HISS run on tetragonal yttrium dicarbide, +1% strain applied along the [110] axis finished: min. optical phonon freq. at Γ (imag. as negative) = 319.2 cm^-1